First-principles data

Y3CoIn3Sn2 intermetallic in P-62m, No. 189 | r²SCAN | volume: 24 Å³ per atom
TaO2(OH) in P1, No. 1 | r²SCAN | volume: 11 Å³ per atom
KNaTiS3 in Cmcm | r²SCAN+rVV10 shifted to the HSE06 gap | calculated onset above band gap: 0.19 eV | onset of direct absorption at 10 per μm: 2.68 eV | direct absorption at 589 nm: 0.00 per μm | efficiency of an ideal solar cell 0.5 μm thick by direct absorption: 13.1 %
BaFe2GeSe6 in P-1, No. 2 | r²SCAN | volume: 28 Å³ per atom